Computed values

[HSE06+D3(BJ)] NbCoTe2 in Cmce, sheet, 1 layer (remark: doubtful: it includes the strain energy of another functional's geometry): E_form = -0.12 eV atom⁻¹
[r2SCAN] Ni4P16W in C2/c: C44 = 82.9 GPa, C55 = 98.7 GPa, C66 = 86.3 GPa, C15 = 13.5 GPa, C25 = -7.4 GPa, C35 = -1.9 GPa
[r2SCAN] FeNbNi2 in P4/mmm: density of states within about 0.2 eV of the Fermi energy = 0.934 states/eV per atom, ⟨v_F⟩ = 2.662 10⁵ m/s, spin polarization P close to the Fermi level = -63.56 %, maximum local spin moment = 2.854 μB, element-resolved orbital moment for the most magnetic element = 0.039 μB
[r2SCAN] AsPdS in P213: dip position in the reflection spectrum = 540 nm, dip reflectance = 36 %
[LDA] CdSSeSn in Pm, fixed SnGeSSe cell: calculated energy gap = 0.00 eV
[r2SCAN with HSE06 band edges] amorphous zirconia with a largely disordered VZr overlayer (remark: a learned potential made the glass; doubtful): p-type Schottky barrier height = 4.224 eV
[r2SCAN+rVV10] MnSeTe4Zn4 in I-4: K/μ = 2.38, speed of longitudinal sound waves = 3.87 km s⁻¹, transverse elastic wave velocity v_t = 2.01 km s⁻¹, mean sound velocity v_m = 2.25 km s⁻¹, Debye temperature θ_D = 222 K, κ_ph,min = 0.48 W/mK
[r2SCAN] Zn2TiO4 in P4322: electric field gradient V_zz at Ti = -0.66 ×10²¹ V/m², electric field gradient asymmetry η at the titanium nucleus = 0.07, Ti quadrupolar coupling constant C_Q (absolute value) = 3.93 MHz, frequency of the uppermost Ti NQR line = 0.842 MHz
[r2SCAN+rVV10] GaInTe4Zn in I-4: DOS effective mass m_d* of the conduction band = 0.74 m_0, CB effective density of states at 300 K = 1.6e+19 cm^-3, energy separation between the two lowest conduction bands = 0.07 eV, hole effective mass = 0.48 m_0, valence-band density-of-states effective mass = 1.3 m_0, N_v at 300 K = 3.7e+19 cm^-3
[r2SCAN] ordered Hf0.25Zr0.75 in P63/mmc, (0001)-oriented surface: non-dissociative H2O adsorption energy with the r2SCAN functional = -0.80 eV
[r2SCAN] CaNi4SbAs2 in P4/mmm: worst-axis ρ_0λ = 17.9 ×10⁻¹⁶ Ω m²
[r2SCAN] Sc3AsS in Pnma: 3d orbital population per Sc atom (occupied states) = 2.0, barycentre of the filled part of the Sc 3d band referenced to the Fermi energy = -2.15 eV, 4s orbital population per As atom (occupied states) = 1.5, barycentre of the filled part of the As 4s band referenced to the Fermi energy = -11.69 eV, 4p orbital population per As atom (occupied states) = 4.1, barycentre of the filled part of the As 4p band referenced to the Fermi energy = -3.61 eV